Co₆AlGe (P4/mmm) / r2SCAN / site moments (Al) -0.06 μB
V₁₅MoFe₄ (P4/mmm) / r2SCAN / site moments (Mo) 0.11 μB
AgCoRhF₆ (P312) / r2SCAN+U / site moments (Co) 2.65 μB
CoPd₅Pt₆ (Immm) / r2SCAN / site moments (Co) 2.35 μB
Fr₂VOF₄·H₂O (C2/c) / r2SCAN+U / site moments (V) 0.74 μB
YMg3Co8 (R3m) / r2SCAN / site moments (Y) -0.28 μB
Rb₃MnF₇ (P4/mbm) / r2SCAN+U / site moments (Mn) 2.50 μB
Rb₂AmBr₆ (C2/m) / r2SCAN+rVV10 / site moments (Am) 5.36 μB
Cs2CrBr2Cl2 (Cmce) / r2SCAN+U+rVV10 / site moments (Cr) 3.48 μB
Rb3Ag2CeBr9 (C2/m) / r2SCAN+rVV10 / site moments (Ag) 0.08 μB / site moments (Ce) 0.57 μB
Tl₂GaCrF₆ (Pmmn) / r2SCAN+U / site moments (Cr) 2.39 μB
CaAg₂GaF₈ (P2/m) / r2SCAN / site moments (Ag) 0.33 μB
Eu(HF₂)₂ (Fddd) / r2SCAN / site moments (Eu) 6.80 μB
Cu₃Mn₃S₈ (R-3m) / r2SCAN / site moments (Mn) 3.21 μB
Fr2MnI6 (Fm-3m) / r2SCAN+U+rVV10 / site moments (Mn) 4.16 μB / site moments (I) -0.15 μB
K₃LiAuO₄ (C2/c) / r2SCAN / site moments (Au) 0.17 μB